DFT results

cubic BaSnO<sub>3</sub> by r²SCAN+rVV10 => unit cell volume 70.00 Å³, number of formula units Z 1
RhS2 in Pnnm by DFT-PBEsol => unit cell volume (Z = 2) 94.88 Å³
Au3 Ba2 Pt1 Sb4 in #115 by r²SCAN+rVV10 => unit cell volume 258.0 Å³, number of atoms in the cell 10
Ge2 K2 O7 Sn2 in #164 by DFT (r2SCAN) => unit cell volume 221.1 Å³, number of formula units Z 1